First-principles data

formula & space group & theory & self-trapped hole level depth [eV] & hole self-trapping energy [eV] \\
\hline
Ce3Th4O14 & C2/m & r2SCAN & 0.85 & 0.186 \\
YHO & R-3m & r2SCAN & 2.53 & 0.439 \\
Na4Mg4GaAl3H24 & P-31c & r2SCAN & 3.58 & 1.39 \\
Ac$_{2}$Sr$_{2}$O$_{5}$ & Cmce & r2SCAN & 1.58 & 0.467 \\